Computed values

Calculations on RbMg4P2As (P4/mmm) (+2.4% uniaxial strain along [100]) with HSE yield a lowest q = 0 optical phonon frequency ν_opt (minus sign if imaginary) of 21.03 cm⁻¹.
Calculations on NaCdAlCl6 (P312) with r2SCAN+rVV10 yield a convex hull distance ΔE_hull of 31 meV/atom, a cohesive energy of 3.33 eV/atom and a theoretical density of 2.96 g/cm³.
Calculations on the (010) facet of Sc5Te2 (Cmcm) with r²SCAN yield a surface energy per unit area of 0.9 J/m^2.
With vdW-DF3-opt1, we obtain for ZrSnSe2Te2 (P-3m1) (remark: doubtful: it includes the strain energy of another functional's geometry) a ΔE_f of -0.7 eV/atom.
Calculations on LaRh3Zn2 (P6/mmm) with r²SCAN yield a K_0 of 146 GPa.
With r²SCAN, we obtain for RuIn2 (P4/mmm) a worst-axis ρ_0λ of 14.7 ×10⁻¹⁶ Ω m².
With r2SCAN + spin-orbit coupling, we obtain for electrons as charge carriers in ScAlSe3 (Ama2) a Seebeck coefficient at 900 K and a carrier concentration of 1e+18 cm⁻³ of -742 μV K⁻¹, a Seebeck coefficient at 900 K and a carrier concentration of 1e+19 cm⁻³ of -543 μV K⁻¹, a Seebeck coefficient at 900 K and a carrier concentration of 1e+20 cm⁻³ of -346 μV K⁻¹ and a Seebeck coefficient at 900 K and a carrier concentration of 1e+21 cm⁻³ of -160 μV K⁻¹.
Calculations on alpha-nickel(II) sulfide (temperature: 300) with r²SCAN (remark: without scattering by spins) yield a κ_L along the highest-κ direction at 300 K (r2SCAN, BTE) of 6.11 W/m·K, an average lattice thermal conductivity κ_L at 300 K without isotope scattering (Boltzmann transport equation, r2SCAN) of 6.21 W/m·K, a r2SCAN-BTE κ_l ∥ a at 300 K of 6.11 W/m·K, a κ_lat,b (300 K, BTE, r2SCAN) of 6.11 W/m·K and a κ_L,c(300 K) from DFT (r2SCAN) + phonon BTE of 6.05 W/m·K.
Calculations on Ba2Pd2Au (Immm) with r²SCAN yield a CIELAB lightness L* of 71, an a* coordinate in CIELAB color space of 5, a CIELAB b* (+ yellow, − blue) of 1 and a C* (CIELAB color) of 5.
Calculations on a germanium-for-nitrogen substitution (site 3 of 5) in Y2Sc3In3N8 (C2/m) (1 in 16) with r²SCAN yield a net spin magnetic moment per cell of 1 μB and a maximum site-projected spin moment of 0.331 μB.
With r²SCAN, we obtain for In14SnSb (Amm2) a ΔE_f of 0.0 eV/atom.
Calculations on MnIr2Te6 (C2/m) with r2SCAN + spin-orbit coupling yield a magnetic polarization J (spin only) of 0.16 T.
With r2SCAN+rVV10 shifted to the HSE06 gap, we obtain for C16H11ClOSe (P-1) a threshold energy for direct absorption of 1 per micrometer of 3.75 eV, a computed onset energy in excess of the band gap E_g of 0.08 eV, a threshold energy for direct absorption of 10 per micrometer of 3.75 eV, a direct-transition absorption coefficient α(589 nm) of 0.00 per μm and an ideal PCE at 0.5 μm absorber thickness (direct transitions only) of 0.4 %.
With r²SCAN, we obtain for the (10-10) surface of CaMg4SnBi2 (P63/mmc) a VBM depth below vacuum of 3.4 eV.
With r²SCAN, we obtain for a neutral scandium vacancy in ScFe6Sn6 (P6/mmm) (Sc-rich) a formation energy before geometry optimization of 1.94 eV and a total moment difference (final − initial) of 0.0 μB.
With r²SCAN, we obtain for PtCuZn2 (Pmmn) a ⟨V_Bader⟩(Pt) of 19.6 Å³, a ⟨V_Bader⟩(Cu) of 11.7 Å³ and a ⟨V_Bader⟩(Zn) of 11.2 Å³.